r2SCAN predicts that Ba3Nb6O26Si4 (P31m) has a unit cell volume of 551.5 Å³ and a number of atoms in the cell of 39.
HSE06 gives IrTi (P4/mmm) a unit cell volume (Z = 1) of 29.49 Å³.
PET-MAD-S 1.6+D3(BJ) (machine-learned potential) gives Al3GaP2AsSb (Pmm2) a volume of the unit cell of 182.2 Å³, a number of formula units Z of 1 and a volume per atom of 22.77 Å³.
r2SCAN gives LaO6ScTi2 (R3) a cell volume V (hexagonal axes) of 363.6 Å³ and a number of atoms in the cell of 30.
r2SCAN predicts that orthorhombic LaGaO3 (Pnma) has a cell volume (Z = 4) of 236.4 Å³ and a volume per atom of 11.82 Å³.
r²SCAN+rVV10 predicts that MnV2O5 (Cmcm) has a volume of the conventional unit cell of 357.1 Å³, a number of formula units Z of 4 and a volume per atom of 11.16 Å³.
AM05 predicts that Na2In2GeSe6 (Cc) has a cell volume of 1308 Å³ and a number of formula units Z of 4.
PET-OMat-S (machine-learned potential) gives NiAs-type NiS a unit-cell volume of 53.32 Å³ and a number of formula units Z of 2.